Q: What does r2SCAN give for TlSc4Se3 [P63/mmc]?
A: The Wulff shape elongation is 1.21, the particle flatness (Wulff model) is 1, the relative area of the most exposed facet family in the Wulff construction is 41 %, the Wulff-shape surface energy Σγ_hkl A_hkl/ΣA_hkl is 0.84 J m-2, the 5 nm particle formation energy is -1.297 eV/atom and the sphericity (Wulff construction) is 0.95.

Task: estimate the r2SCAN result for Ca6Ga2O [P21/c].
Answer: Wulff shape elongation 1.01, particle flatness (Wulff model) 1.11, relative area of the most exposed facet family in the Wulff construction 30 %, Wulff-shape surface energy Σγ_hkl A_hkl/ΣA_hkl 0.60 J m-2, 5 nm particle formation energy -0.808 eV/atom and sphericity (Wulff construction) 0.92

Q: What does r2SCAN give for Fe7Co [P-6m2]?
A: The Wulff shape elongation is 1.08, the particle flatness (Wulff model) is 1, the relative area of the most exposed facet family in the Wulff construction is 49 %, the sphericity (Wulff construction) is 0.97 and the {0001} Wulff area fraction is 0.0 %.

Q: What does r2SCAN give for ScMn2B2 [I4/mmm]?
A: The Wulff shape elongation is 1.04, the particle flatness (Wulff model) is 1, the relative area of the most exposed facet family in the Wulff construction is 42 %, the Wulff-shape surface energy Σγ_hkl A_hkl/ΣA_hkl is 2.26 J m-2, the 5 nm particle formation energy is -0.291 eV/atom and the sphericity (Wulff construction) is 0.94.